As₂Se₂S [R3̄m, No. 166]; r2SCAN+rVV10 and r2SCAN; Froehlich coupling parameter of the electron polaron 0.387; Eb (electron polaron) 9.2 meV; electron-polaron mass m_pol 0.16 m_0; mean polar LO phonon energy 24 meV
Nb4AuC2Se [P-6m2]; r²SCAN; product of resistivity and electron mean free path along the least favourable axis 36.4 ×10⁻¹⁶ Ω m²